Simulation summary

| Formula | Symmetry | Theory | Result |
|---|---|---|---|
| MoAl3B8 | Fmmm | a learned potential, quasi-harmonic to first order, on a structure that the potential relaxed and DFT didn't | MLIP-predicted CLTE at T = 300 K, averaged over the three axes 8.7 ppm/°C; mean linear thermal expansion coefficient from 300 to 1000 K predicted by a machine-learning potential 11.0 ppm/°C; MLIP-predicted mode-averaged Gruneisen parameter at T = 300 K 1.81; αV KT (300 K, ML potential) 5.55 MPa/K; linear thermal expansion coefficient along the a axis at 300 K from a machine-learning potential 6.1 ppm/°C; b-axis CTE at 300 K (ML potential) 6.3 ppm/°C |
| Th2PtGe2 | P-3m1 | PET-MAD, quasi-harmonic to first order (on a structure that the potential relaxed and DFT didn't) | MLIP-predicted CLTE at T = 300 K, averaged over the three axes 9.8 ppm/°C; mean linear thermal expansion coefficient from 300 to 1000 K predicted by a machine-learning potential 10.0 ppm/°C; linear thermal expansion coefficient along the a axis at 300 K from a machine-learning potential 9.7 ppm/°C; b-axis CTE at 300 K (ML potential) 9.7 ppm/°C; αc (300 K, MLIP) 10.0 ppm/°C |
| BaTa2O6 | P4/mmm | PET-OMAD, quasi-harmonic to first order (on a structure that the potential relaxed and DFT didn't) | MLIP-predicted CLTE at T = 300 K, averaged over the three axes 5.5 ppm/°C; mean linear thermal expansion coefficient from 300 to 1000 K predicted by a machine-learning potential 6.5 ppm/°C; MLIP-predicted mode-averaged Gruneisen parameter at T = 300 K 1.37; linear thermal expansion coefficient along the a axis at 300 K from a machine-learning potential 2.0 ppm/°C; b-axis CTE at 300 K (ML potential) 2.0 ppm/°C; αc (300 K, MLIP) 12.3 ppm/°C |
| Ca3Au2Zn4Ga5 | Immm | a learned potential, quasi-harmonic to first order, on a structure that the potential relaxed and DFT didn't | MLIP-predicted CLTE at T = 300 K, averaged over the three axes 23.3 ppm/°C; MLIP-predicted mode-averaged Gruneisen parameter at T = 300 K 2.02; αV KT (300 K, ML potential) 4.23 MPa/K; linear thermal expansion coefficient along the a axis at 300 K from a machine-learning potential 23.2 ppm/°C; b-axis CTE at 300 K (ML potential) 29.1 ppm/°C; αc (300 K, MLIP) 17.6 ppm/°C |
| NaTlBi2 | P4/mmm | PET-OMAD, quasi-harmonic to first order (on a structure that the potential relaxed and DFT didn't) | MLIP-predicted CLTE at T = 300 K, averaged over the three axes 28.3 ppm/°C; MLIP-predicted mode-averaged Gruneisen parameter at T = 300 K 2.06; linear thermal expansion coefficient along the a axis at 300 K from a machine-learning potential 17.7 ppm/°C; b-axis CTE at 300 K (ML potential) 17.7 ppm/°C; αc (300 K, MLIP) 49.3 ppm/°C |
| Hf6IrAl2 | P-62m | PET-MAD, quasi-harmonic to first order, on a structure that the potential relaxed and DFT didn't | MLIP-predicted CLTE at T = 300 K, averaged over the three axes 6.9 ppm/°C; mean linear thermal expansion coefficient from 300 to 1000 K predicted by a machine-learning potential 7.2 ppm/°C; linear thermal expansion coefficient along the a axis at 300 K from a machine-learning potential 7.4 ppm/°C; b-axis CTE at 300 K (ML potential) 7.4 ppm/°C |
| B2SeS | R-3m | a learned potential, quasi-harmonic to first order, on a structure that the potential relaxed and DFT didn't | MLIP-predicted CLTE at T = 300 K, averaged over the three axes 5.6 ppm/°C; mean linear thermal expansion coefficient from 300 to 1000 K predicted by a machine-learning potential 6.9 ppm/°C; MLIP-predicted mode-averaged Gruneisen parameter at T = 300 K 0.27; αV KT (300 K, ML potential) 0.49 MPa/K; linear thermal expansion coefficient along the a axis at 300 K from a machine-learning potential 4.9 ppm/°C; b-axis CTE at 300 K (ML potential) 4.9 ppm/°C |
| CaIrSi3 | I4mm | PET-OMat, quasi-harmonic to first order (on a structure that the potential relaxed and DFT didn't) | MLIP-predicted CLTE at T = 300 K, averaged over the three axes 10.1 ppm/°C; mean linear thermal expansion coefficient from 300 to 1000 K predicted by a machine-learning potential 10.9 ppm/°C; MLIP-predicted mode-averaged Gruneisen parameter at T = 300 K 1.56; linear thermal expansion coefficient along the a axis at 300 K from a machine-learning potential 15.7 ppm/°C; b-axis CTE at 300 K (ML potential) 15.7 ppm/°C; αc (300 K, MLIP) -1.3 ppm/°C |